At the r²SCAN+U level, Cr1 F1 O4 S1 [#2] shows an E_above_hull of 0.0 meV per atom and a crystallographic density D$_x$ of 3.39 g cm⁻³.

At the r²SCAN+rVV10 level, Ba3Pt [Cmmm] shows a Ba 5p PDOS per atom integrated over occupied states of 6.0, an occupied Ba 5p band centre relative to E$_F$ of -14.37 eV, a Pt 5d PDOS per atom integrated over occupied states of 9.5 and an occupied Pt 5d band centre relative to E$_F$ of -3.10 eV.

According to r²SCAN, Ga1 Si7 Ti4 [#119] has an avg. Im ε$_{inter}$ for λ from 800 to 2500 nm of 32.

At the r²SCAN level, Au2 Ca1 Mo4 [#139] shows a cell volume per atom of 18.7 Å³ per atom.

According to r²SCAN + spin-orbit coupling, p-type carriers in As2 Ru3 Ti2 [#160] (remark: The undoped crystal's own electrons and holes change the coefficient by 10 μV/K or more up to 10¹⁸ per cm³ at 600 K and up to 10¹⁹ at 900 K, and the second set's often at heavier doping and lower temperature too. Those values hang on the gap, and on giving electrons and holes the same relaxation time. r2SCAN usually makes a gap too narrow. HSE06 gives these bands a gap of 0.86 eV) has a thermopower S with 1e+18 carriers/cm³ at room temperature of 431 μV K⁻¹, a thermopower S with 1e+19 carriers/cm³ at room temperature of 247 μV K⁻¹, a thermopower S with 1e+20 carriers/cm³ at room temperature of 114 μV K⁻¹ and a thermopower S with 1e+21 carriers/cm³ at room temperature of 41 μV K⁻¹.

According to r²SCAN+rVV10, C$_{12}$H$_{10}$Cu$_3$N$_{36}$O$_2$ [#2] has an elastic stiffness C45 of -2.5 GPa, an elastic stiffness C46 of 5.1 GPa and an elastic stiffness C56 of -0.4 GPa.

According to PET-OMat-S (machine-learned potential), Lu2 Se1 Sn1 [#166] has a lowest Γ-point phonon frequency excluding acoustic modes (imaginary reported as negative) of 80.09 1/cm.

At the r²SCAN+rVV10 level, Ba1 Bi2 Zn1 [#129] shows a V$_{zz}$ at the Ba nucleus of 0.22 ×10²¹ V/m², a quadrupole asymmetry parameter for barium of 0.00, a Ba NQCC (absolute value) of 1.25 MHz, a highest NQR transition frequency for Ba of 0.626 MHz, a V$_{zz}$ at the Zn nucleus of -1.30 ×10²¹ V/m² and a quadrupole asymmetry parameter for zinc of 0.00.

According to r²SCAN+U+rVV10, Cs1 I6 In2 Ti1 [#8] has a theoretical minimum direct band gap of 0.75 eV and a theoretical energy gap including spin-orbit interaction of 0.63 eV.

According to r²SCAN, SnPo [P213] has a formation energy from the elements of -0.10 eV/atom.

According to r²SCAN, ordered LaNi$_2$Sn$_{0.5}$Ge$_{1.5}$ [#115] (remark: metallic, and in good metals electrons carry most of the heat) has a v$_l$ of 4.75 km/s, a transverse sound velocity of 2.43 km/s, a mean acoustic wave velocity of 2.72 km/s, a T$_{Debye}$ of 310 K and a minimum lattice contribution to the thermal conductivity of 0.78 W/(m K).

According to r²SCAN with HSE06 band edges, Mo incorporated on the As sublattice in TiAs$_2$O$_7$ (titanium pyroarsenate) [#15] (in the growth that favours it most) (remark: further charges may be stable) has a formation energy in the +1 charge state with the Fermi level at the valence band maximum of -2.61 eV, a formation energy in the 0 charge state with the Fermi level at the valence band maximum of 1.15 eV, a formation energy in the -1 charge state with the Fermi level at the valence band maximum of 4.92 eV, a formation energy in the -2 charge state with the Fermi level at the valence band maximum of 8.73 eV and a formation energy in the -3 charge state with the Fermi level at the valence band maximum of 12.87 eV.

According to r²SCAN, Cu1 O3 Ru1 [#148] (on the lattice of FeCuO3) (remark: doubtful: a missing or small moment may come from starting with too little spin, or none) has a density of states N(E) averaged over approximately E$_F$ ± 0.2 eV of 0.598 states/eV per atom.

According to r²SCAN+rVV10, Br4 Ga1 La1 [#12] has a cell volume per atom of 35.3 Å³ per atom.

According to GGA-PBEsol, Cd4ZnSe5 [I-4] (-3.6% biaxial strain in the (001) plane, other dimensions held) has a hole eff. mass (directional harmonic avg.) of 0.164 m0, an E(ε) − E(0) of 29.06 meV per atom and an average in-plane stress (tensile positive) of -4.918 GPa.

At the HSE06 level, Nb3 S6 Zr1 [#182] shows a theoretical E$_{gap}$ of 0.33 eV.

At the r²SCAN level, At6 Cs4 K1 Na1 [#12] shows a cell volume per atom of 55.4 Å³ per atom.

At the HSE06 level, Ga1 Mn2 Si1 [#123] (on the lattice of Mn2AlSi) (remark: doubtful: the cells may be in different spin or electronic states, so their differences needn't come from the stated change; without LO-TO splitting) shows a top zone-centre optical mode of 347 1/cm.

According to r²SCAN, the (130) surface of LaW4B4 [P42/n] has a WF of 4.08 eV.

At the r²SCAN level, Ge2 Si2 Sm3 [#71] shows a spectral bandwidth of optical hyperbolicity of 0.00 eV, a C* value in CIELAB colour space of 8, a lightness L* of 75, a CIELAB red–green component of 5, a b* (yellowness/blueness) of 6 and a smallest principal plasma frequency ħω_p of 2.22 eV.

At the r²SCAN level, Ba3 Bi2 O7 [#139] (+2% biaxial strain in the (001) plane) shows an out-of-plane strain normal to (001) of -1.265 %.

According to r²SCAN+U, Cr1 Cs1 O7 V2 [#13] has an E_above_hull of 14 meV per atom and a crystallographic density D$_x$ of 4.52 g cm⁻³.

At the r²SCAN level, Al1 Ir2 Mg1 [#225] shows an elastic stiffness C11 of 360 GPa, an elastic stiffness C12 of 133 GPa and an elastic stiffness C44 of 126 GPa.

According to r²SCAN, EuCoOS [P63mc] (at 300 K) has a cubic anharmonic force as a percentage of the harmonic force at classical thermal displacements of 22, a 100 × τ$_{4ph}$⁻¹/τ$_{total}$⁻¹ for heat-carrying modes of 10 and a coherence contribution to lattice thermal conductivity in percent of 0.00.

At the r²SCAN+U level, calcite-type iron borate [#167] shows a one-dimensional rms displacement of Fe atoms at 298 K of 0.061 Å, a one-dimensional rms displacement of B atoms at 298 K of 0.064 Å and a one-dimensional rms displacement of O atoms at 298 K of 0.069 Å.

According to GGA-PBEsol, Al1 Ga2 Sb3 [#8] has a formation energy from the elements of -0.12 eV/atom.

At the PBE0 level, a Zr–N defect pair ($\mathrm{Zr_{Al}}$–$\mathrm{N_{i}}$) in wurtzite aluminum nitride [#186] shows a (1+/2+) double donor level above the valence band of 1.12 eV, a (0/1+) donor level above the valence band of 2.27 eV and a (2-/0) transition level above the valence band of 4.75 eV.

According to PET-MAD-S 1.6 (machine-learned potential), Al1 Ga2 Zr1 [#123] (remark: without LO-TO splitting) has a top zone-centre optical mode of 291 1/cm.

At the r²SCAN level, B1 H1 O4 Zn2(001) surface [#4] (outermost layer H, subsurface O) shows a perpendicular relaxation of the outermost hydrogen atoms away from the slab's central plane of -0.66 Å.

According to r²SCAN+rVV10, B1 F4 H5 O2 [#14] has an elastic stiffness C11 of 38.5 GPa, an elastic stiffness C12 of 7.7 GPa, an elastic stiffness C13 of 18.1 GPa, an elastic stiffness C22 of 35.2 GPa, an elastic stiffness C23 of 11.1 GPa and an elastic stiffness C33 of 39.2 GPa.

According to vdW-DF2, VF$_5$ (vanadium pentafluoride) [#85] (at 1.5 GPa) has a lowest Γ-point phonon frequency excluding acoustic modes (imaginary reported as negative) of 64.67 1/cm.

According to DD-RSH-CAM, Sb vacancy in K3Au3Sb2 [R-3m] has a (0/1+) donor level above the valence band of 1.56 eV and a (0/1+) donor level below the conduction band of 0.01 eV.